Simulation summary

NiS in P63/m by r2SCAN -> magnitude of CQ(S) 4.60 MHz, highest nuclear quadrupole resonance frequency of sulfur 2.60 MHz